Calculated properties

PET-OMAD-S (machine-learned potential) gives In2Al3PAs4 (I-4m2) a cell volume V of 486.4 Å³ and a number of atoms in the cell of 20.
MACE-MPA-0 (machine-learned potential) gives IrCoGeO6 (P-31m, trigonal) a cell volume V (18 atoms) of 180.6 Å³.
PET-MAD-S 1.6 (machine-learned potential) gives Sr6AsP2At3 (C2/m) a cell volume V of 892.8 Å³, a number of formula units Z of 2 and a volume per atom of 37.20 Å³.
r²SCAN gives LuNi2Ge2 (I4/mmm) a cell volume V of 154.1 Å³ and a number of formula units Z of 2.
GGA-PBE predicts that β-cobalt has a cell volume V (4 atoms) of 43.39 Å³ and a volume per atom of 10.85 Å³.
HSE06+D3 predicts that YScH2ClI3 (P3m1, trigonal) has a cell volume V of 381.4 Å³ and a number of atoms in the cell of 16.
GGA-PBEsol gives Pt2PdNiSi4 (Pm, monoclinic) a cell volume V (Z = 1) of 112.5 Å³.
r²SCAN+rVV10 gives Rb2Sb4S7 (P21/c) a cell volume V of 731.9 Å³ and a number of formula units Z of 2.